First-principles data

Calculations on Cu3Sn with Ni on 3 of 30 Cu sites and Bi on 3 of 10 Sn sites with r²SCAN (remark: it fails the test of stability) yield a relative formation volume of -10.21 %, a formation enthalpy ΔH$_{f}$ of 0.0424 eV/atom and an energy above competing phases of 0.0937 eV/atom. With r²SCAN, we obtain for FeAl$_{6}$ with 1/4 substitution of Fe atoms by Zn and 2/24 substitution of Al atoms by Sb (remark: it fails the test of stability) a relative formation volume of -3.14 %, a formation enthalpy ΔH$_{f}$ of 0.0184 eV/atom and an energy above competing phases of 0.1538 eV/atom. Calculations on Au4Al with Sn on 1 of 4 Al sites with r²SCAN yield a relative formation volume of -1.86 %, a formation enthalpy ΔH$_{f}$ of -0.157 eV/atom and an energy above competing phases of 0.022 eV/atom. Calculations on AuZn$_{3}$ with 2/8 substitution of Au atoms by Co and 7/24 substitution of Zn atoms by Sn with r²SCAN (remark: it fails the test of stability) yield a relative formation volume of -0.504 %, a formation enthalpy ΔH$_{f}$ of -0.0467 eV/atom and an energy above competing phases of 0.090 eV/atom. Calculations on Ni$_{3}$Sn$_{4}$ with 6/12 of the Sn sublattice occupied by Bi with r²SCAN (remark: it fails the test of stability) yield a relative formation volume of -15.54 %, a formation enthalpy ΔH$_{f}$ of -0.0623 eV/atom and an energy above competing phases of 0.1276 eV/atom. With r²SCAN, we obtain for Cu$_{3}$Sn with 15/30 of the Cu sublattice occupied by Au (remark: it fails the test of stability) a relative formation volume of -4.52 %, a formation enthalpy ΔH$_{f}$ of -0.0301 eV/atom and an energy above competing phases of 0.087 eV/atom. With r²SCAN, we obtain for AuAl a relative formation volume of 2.63 %, a formation enthalpy ΔH$_{f}$ of -78.0 kJ/mol, an energy above competing phases of -0.76 kJ/mol, a Young's modulus of 90.2 GPa, an incompressibility of 113 GPa and a shear modulus of elasticity of 33 GPa. Calculations on CoGa$_{3}$ with 1/8 of the Co sublattice occupied by Ag with r²SCAN (remark: it fails the test of stability) yield a relative formation volume of -9.23 %, a formation enthalpy ΔH$_{f}$ of -0.1165 eV/atom and an energy above competing phases of 0.0542 eV/atom.